At the r2SCAN meta-GGA level, Be3Ni2Zr in Cmmm shows a cell volume V (Z = 2) of 132.4 Å³.
According to SevenNet-l3i5 (machine-learned potential), cuprous nitrate in R-3c has a cell volume V (hexagonal axes) of 314.5 Å³ and a number of formula units Z of 6.
At the r²SCAN+rVV10 level, Ag4Se5Te in I4/m shows a cell volume V of 429.2 Å³ and a number of formula units Z of 2.
At the r²SCAN+SOC level, BeZn3STe3 in R3m shows a cell volume V (hexagonal axes, Z = 3) of 594.7 Å³.
According to r2SCAN meta-GGA, Cs2Li3WAs3Se in Pc has a cell volume V of 552.4 Å³ and a number of formula units Z of 2.
At the HSE06 hybrid DFT level, diiron trioxide in C2/m shows a cell volume V of 220.4 Å³, a number of formula units Z of 4 and a volume per atom of 11.02 Å³.
At the r²SCAN+rVV10 level, kesterite-type copper zinc silicon selenide shows a cell volume V (Z = 2) of 333.6 Å³ and a volume per atom of 20.85 Å³.
According to r2SCAN meta-GGA, Sr2AgCuAs2 in P-6m2 has a cell volume V of 142.3 Å³ and a number of formula units Z of 1.
According to TPSS, tantalum monoboride in Fm-3m has a cell volume V of 96.25 Å³ and a number of formula units Z of 4.
According to r2SCAN meta-GGA, HfInS2 in R-3m has a cell volume V (hexagonal axes, Z = 3) of 295.0 Å³ and a volume per atom of 24.58 Å³.
According to r2SCAN meta-GGA, V5Mn4Os in P4/mmm has a cell volume V (10 atoms) of 133.2 Å³ and a volume per atom of 13.32 Å³.
According to r2SCAN meta-GGA, Au4InGaBi2 in P2/m has a cell volume V (8 atoms) of 182.6 Å³.
According to r²SCAN+rVV10, CaInKSb2 in Cmme has a cell volume V (20 atoms) of 744.2 Å³ and a volume per atom of 37.21 Å³.
At the rigid-ion Morse (force field) level, strontium zincate in P3121 shows a cell volume V (12 atoms) of 185.5 Å³ and a volume per atom of 15.46 Å³.
At the r²SCAN+rVV10 level, GaO8Ti2V in Cmcm shows a cell volume V of 491.0 Å³, a number of formula units Z of 4 and a volume per atom of 10.23 Å³.
According to r2SCAN meta-GGA, alpha-NaFeO2-type HfN2Sr has a cell volume V (hexagonal axes, 12 atoms) of 171.2 Å³.